Calculations on LiLa3SiS7 (P6_3) with r2SCAN+SOC yield a r2SCAN Eg w/ SOC of 2.27 eV.

With r2SCAN+SOC, we obtain for KNa4GeAs3 (Pnma) a r2SCAN Eg w/ SOC of 0.82 eV.